Calculated properties

1. HfBe2C2 [#164]: DFT (r2SCAN) unit cell volume 46.00 Å³, number of formula units Z 1, volume per atom 9.200 Å³